DFT results

[r²SCAN] V3B8 [C2/m]: volume of the conventional unit cell (22 atoms) = 170.5 Å³, volume per atom = 7.750 Å³
[r²SCANh] In₁₆Ga₁₅Si₂P₃₁ [Pm, no. 6]: volume of the conventional unit cell = 1457 Å³, number of atoms in the cell = 64
[r²SCAN] Sr₂ErNbO₆ [C2/m, no. 12]: volume of the conventional unit cell (20 atoms) = 279.0 Å³
[GGA-PBEsol] HgZn₅Te₆ [Cm, no. 8]: volume of the conventional unit cell = 689.7 Å³, number of atoms in the cell = 24, volume per atom = 28.74 Å³
[GGA-PBEsol] GdAl2 [Fd-3m]: volume of the conventional unit cell = 480.5 Å³, number of atoms in the cell = 24
[r²SCAN] TaNb₅Mo₄Rh₂ [I4/mmm, no. 139]: volume of the conventional unit cell = 395.3 Å³, number of formula units Z = 2
[Stillinger-Weber (force field)] Cd2Zn4STe2Se3 [Cm]: volume of the conventional unit cell = 619.4 Å³, number of atoms in the cell = 24
[GGA-PBEsol] ordered Mg₀.₂₅Zn₀.₇₅O [Pm, no. 6]: volume of the conventional unit cell = 189.5 Å³, number of atoms in the cell = 16
[HSE] TlBa2NbO6 [R-3]: volume of the conventional unit cell (hexagonal axes, Z = 3) = 443.4 Å³, volume per atom = 14.78 Å³
[AM05] Mo₃Au [Pm-3n, no. 223]: volume of the conventional unit cell = 124.1 Å³, number of atoms in the cell = 8
[r²SCAN] Pd₄Te [Fdd2, no. 43]: volume of the conventional unit cell = 662.4 Å³, number of formula units Z = 8
[vdW-DF-cx] PbFCl-type BiOBr (remark: doubtful: it relaxed to a cell whose proportions differ from the given one's by over 8%): volume of the conventional unit cell (Z = 2) = 122.1 Å³
[PBE+U] Ba₂MnFeF₈ [P2₁/m, no. 11]: volume of the conventional unit cell (24 atoms) = 397.0 Å³
[GGA-PBEsol] SrCu₃S₄ [Cmmm, no. 65]: volume of the conventional unit cell (Z = 2) = 341.7 Å³
[HSE] TiRu₆Si₅ [Cmmm, no. 65]: volume of the conventional unit cell = 299.3 Å³, number of atoms in the cell = 24
[SCAN] Na2BaSiSe4 [I-42m]: volume of the conventional unit cell = 446.0 Å³, number of formula units Z = 2
[GGA-PBEsol] TaNbNi3 [P4mm]: volume of the conventional unit cell = 133.0 Å³, number of atoms in the cell = 10
[MS1] Rb₂KCu₃AsP [R3m, no. 160]: volume of the conventional unit cell (hexagonal axes) = 636.1 Å³, number of formula units Z = 3
[CHGNet 0.3.0 (machine-learned potential)] B2 TiPt [Pm-3m, no. 221]: volume of the conventional unit cell = 32.14 Å³, number of atoms in the cell = 2, volume per atom = 16.07 Å³
[r²SCAN] LiFeAs [P4/nmm, no. 129]: volume of the conventional unit cell = 94.38 Å³, number of atoms in the cell = 6
[r²SCAN+rVV10] Ge₃SbAs₂ [C2/m, no. 12]: volume of the conventional unit cell = 603.1 Å³, number of atoms in the cell = 24
[GGA-PBEsol] Y₂NiAuC [P4/mmm, no. 123]: volume of the conventional unit cell = 88.78 Å³, number of atoms in the cell = 5, volume per atom = 17.76 Å³
[r²SCAN] Sr₂AuSn [P4/mmm, no. 123]: volume of the conventional unit cell = 120.5 Å³, number of formula units Z = 1
[N12] Pt₃Se₂ [R32, no. 155]: volume of the conventional unit cell (hexagonal axes) = 279.3 Å³, number of formula units Z = 3
[PET-OMat-S (machine-learned potential)] pyrite-type FeTe₂ [Pa-3, no. 205]: volume of the conventional unit cell = 248.9 Å³, number of formula units Z = 4, volume per atom = 20.74 Å³
[vdW-DF3-opt2] Cs₂Cd₂F₄BrCl [I4mm, no. 107]: volume of the conventional unit cell (20 atoms) = 515.9 Å³
[GGA-PBEsol] KNa₄Cl₅ [Immm, no. 71]: volume of the conventional unit cell = 475.3 Å³, number of formula units Z = 2
[r²SCAN] Ba₂CuS₃ [Cmc2₁, no. 36]: volume of the conventional unit cell = 636.7 Å³, number of formula units Z = 4
[LAK] Na₂MnGe₂Se₆ [I4/mcm, no. 140]: volume of the conventional unit cell = 1237 Å³, number of formula units Z = 4, volume per atom = 28.11 Å³
[revPBE] ordered Mg₂Si₀.₅Ge₀.₅ [P4/mmm, no. 123]: volume of the conventional unit cell (6 atoms) = 133.1 Å³
[r²SCAN] Mg₈PdPt₂ [Immm, no. 71]: volume of the conventional unit cell = 398.4 Å³, number of atoms in the cell = 22
[r²SCAN] Zr₂InC MAX phase: volume of the conventional unit cell (8 atoms) = 147.2 Å³, volume per atom = 18.40 Å³